BiFeIn2O6 (space group R3, #146), at T = 600 K by r2SCAN+U => lattice contribution to the thermal conductivity along a within one grain of size 100 nm 1.9 W m⁻¹ K⁻¹, b-axis lattice thermal conductivity of a single 100 nm grain 1.9 W m⁻¹ K⁻¹, lattice contribution to the thermal conductivity along c within one grain of size 100 nm 1.8 W m⁻¹ K⁻¹
CeTiN2 (space group R-3m) by r2SCAN+DMFT at 600 K with no U on the anions and no 4f levels on trivalent Ce => absorption coefficient at a wavelength of 5000 nm from dynamical mean-field theory 55.1 per μm, light transmittance τ_v (metal film, thickness 10 nm, DMFT) 63 %, computed paramagnetic-state gap in the dynamical mean-field theory calculation of optical properties 0.0 eV, DMFT optical conductivity integrated up to 0.5 eV, normalized to the band-structure value 99 %, DMFT reflectance at 5000 nm 96 %, share of incident solar energy absorbed by a flat surface in DMFT 48 %
M-type LuTaO4 (space group C2/c, #15), Ti_Ta center by r2SCAN with HSE06 band edges => unpaired-electron count n_unp at a net charge of +1 0.00, unpaired-electron count n_unp at a net charge of 0 1, unpaired-electron count n_unp at a net charge of -1 0.00, unpaired-electron count n_unp at a net charge of -2 1
FePd3 (space group Imm2, #44) by DFT-r2SCAN => orbital-resolved DOS at E_F for Fe 3d (eV⁻¹ per Fe atom) 0.61, orbital-resolved DOS at E_F for Pd 4d (eV⁻¹ per Pd atom) 0.33